Crystal  Symmetry  Case  Method  r2SCAN+vdW rms vibrational amplitude of Te per Cartesian direction at 298 K [Å]
ScZr₂Ti₃CuTe₂  Amm2, orthorhombic  element: Te  r2SCAN+rVV10, harmonic  0.067